With r2SCAN meta-GGA, we obtain for Co-doped Ru a change in stacking fault energy per unit solute concentration of -12.929 mJ/m² per at.%, a stacking fault energy of the pure metal of 702.062 mJ/m² and an excess volume per solute atom of -2.318 Å^3.